DFT results

Within r2SCAN+rVV10, cubic CaS(100)/cubic MnO(100) is found to have a work of separation of 0.677 J/m², a shortest interfacial contact distance of 2.56 Å and an interface dipole potential step ΔV of 0.00147 eV. Within r2SCAN+rVV10, tetragonal SrTiN2(001)/cubic BaSnO3(100) is found to have a work of separation of 1.35 J/m², a shortest interfacial contact distance of 2.45 Å and an interface dipole potential step ΔV of -2.60 eV. Within r2SCAN+rVV10, orthorhombic RuGa2(001)/β-BaO2H2(10-1) is found to have a work of separation of 0.732 J/m², a shortest interfacial contact distance of 2.20 Å and an interface dipole potential step ΔV of 2.35 eV. Within r2SCAN+rVV10, a Cu(111) coating on Ti-terminated Ti5Si3(0001) is found to have a work of separation of 2.94 J/m², a work of adhesion (lesser of the work of separation and twice the metal surface energy) of 2.94 J/m², an equilibrium contact angle of 54 ° and an interfacial spacing d of 1.58 Å.